[DFT (LDA)] ErHg2Cd [Fm-3m]: formation energy = -0.49 eV/atom
[DFT-r2SCAN] trigonal Ta3W2Mo [P3m1], vanadium atom occupying a Mo lattice site, 1 of 6 replaced: lattice constant a = 4.577 Å, lattice constant c = 5.523 Å, mean distance from the doped site to its 8 nearest neighbours = 2.781 Å, change in volume per atom = -0.265 %
[r2SCAN+U shifted to the HSE06 gap] tetragonal TiTa2O6 [P42/mnm]: calculated onset above band gap = 0.00 eV, onset of direct absorption at 10 per μm = 1.10 eV
[HSE06 + SOC] monoclinic BaPd(SeO3)2 [C2/c], electrons in the conduction band: Seebeck coefficient at 600 K (doping 1e+18 per cm³) = -776 μV/K, Seebeck coefficient at 600 K (doping 1e+19 per cm³) = -577 μV/K, Seebeck coefficient at 600 K (doping 1e+20 per cm³) = -378 μV/K, Seebeck coefficient at 600 K (doping 1e+21 per cm³) = -175 μV/K
[r2SCAN+rVV10 with HSE06 band edges] BiScTe3 [R3m], Sc vacancy, in the growth that favours it most (remark: further charges may be stable): formation energy with Fermi level at valence band top (charge +2) = 1.88 eV, formation energy with Fermi level at valence band top (charge +1) = 1.46 eV, formation energy with Fermi level at valence band top (charge -3) = 1.97 eV
[DFT-r2SCAN] monoclinic BaAu2Al2 [C2/c]: mean Bader charge (Ba) = 1.36 e, mean Bader charge (Au) = -2.33 e, mean Bader charge (Al) = 1.65 e
[DFT-r2SCAN] monoclinic Sr3Pd4Si2 [C2/m]: shear modulus = 19.2 GPa, Young's modulus = 52.0 GPa, Poisson ratio = 0.35, density = 5.95 g/cm³, hydrostatic bulk modulus = 58.3 GPa, universal anisotropy index = 0.92
[DFT-r2SCAN] hexagonal HoAl3 [P63/mmc], (0001) facet: work function = 4.11 eV
[DFT-r2SCAN] orthorhombic TiNi2Cu [Pmmn]: field gradient Vzz (Ti) = 1.49 ×10²¹ V/m², field gradient's asymmetry (Ti) = 0.04, quadrupole coupling size (Ti) = 8.92 MHz, highest NQR line (Ti) = 1.91 MHz, field gradient Vzz (Ni) = 0.74 ×10²¹ V/m², field gradient's asymmetry (Ni) = 0.39
[DFT-r2SCAN] tetragonal SrNbIr [P4/nmm]: electrons per atom (filled shells, Nb 4d) = 4.4, band centre from the Fermi level (filled shells, Nb 4d) = -2.66 eV, electrons per atom (filled shells, Ir 5d) = 8.0, band centre from the Fermi level (filled shells, Ir 5d) = -3.24 eV
[DFT-r2SCAN] tetragonal MnPt12Sn3 [P4/mmm]: site moments (Mn) = 4.18 μB
[r2SCAN+rVV10 with HSE06 band edges] C22H8F8 [P-1], C vacancy, site 2i at 0.37 0.57 0.68: transition level above valence band (0/-1) = 2.79 eV, transition level below conduction band (0/-1) = 0.64 eV, transition level above valence band (-1/-2) = 3.41 eV, transition level below conduction band (-1/-2) = 0.02 eV